First-principles data

[PET-OMat-S+D3(BJ) (machine-learned potential)] Mg4Zn4TeSe7 (space group Pm): cell volume V = 399.6 Å³, number of formula units Z = 1
[r2SCAN+U] CoAlW2O8 (space group P-1): conventional cell volume (24 atoms) = 251.5 Å³
[DFT (PBEsol)] Ta3SnO6 (space group P6_3/mcm): unit-cell volume (Z = 2) = 279.2 Å³, volume per atom = 13.96 Å³
[r2SCAN+rVV10] Th2SiTe2 (space group R-3m): conventional cell volume (hexagonal axes) = 515.9 Å³, number of atoms in the cell = 15
[r2SCAN-L] Ca2ZnNi2 (space group C2/m): unit-cell volume = 190.3 Å³, number of formula units Z = 2
[DFT (PBE)] lanthanum tetraboride (space group P4/mbm): unit-cell volume (20 atoms) = 223.6 Å³, volume per atom = 11.18 Å³
[DFT (r2SCAN)] VCo3Pd2 (space group C2/m): cell volume V (Z = 4) = 304.8 Å³
[r2SCAN+rVV10] Ba2Cu3O5 (space group Immm): conventional cell volume (Z = 2) = 271.6 Å³, volume per atom = 13.58 Å³